First-principles data

formula; symmetry; theory; result
Hf2Ge; I4/mcm; PBEsol; cell volume V (12 atoms) 225.4 Å³
Y3Ge3Si2; P-62m; r²SCAN; "unit cell volume 166.8 Å³; number of formula units Z 1; volume per atom 20.85 Å³"
Lu2CdSe4; Fd-3m; r²SCAN+rVV10; "cell volume (56 atoms) 1520 Å³; volume per atom 27.15 Å³"
MnRh; Pm-3m; r²SCAN; unit cell volume (Z = 1) 27.94 Å³